Computed values

Formula & Space group & Functional & ⟨dNN⟩ (Cd site, 4-fold coordination) [Å] \\
\hline
InAgCd₂S₄ & Cm & r2SCAN & 2.548 \\